1. Li2SrNpCl8 (No. 10): r²SCAN+U net moment per formula unit 3.0 μB